When PrRh2P2 (001) in P4/nmm, no. 129 (P termination above 2 Rh) is calculated with r2SCAN meta-GGA, the work function is 4.83 eV.